| compound | space group | system | theory | result |
|---|---|---|---|---|
| TaVO5(100) (Pnma) covered by Al(100) (Fm-3m) | - | - | r²SCAN+rVV10 | minimum interfacial distance 1.83 Å; dipole potential step across the interface -1.63 eV |
| C10H4Br2N4S4 | P21/c | at 1 GPa | rVV10 | conduction-band effective mass 1.66 m₀ |